Computed values

* 1L-PtS2/1L-PtSe2: r2SCAN+rVV10 with HSE06 band edges electron barrier from the lower sheet into the upper -0.110 eV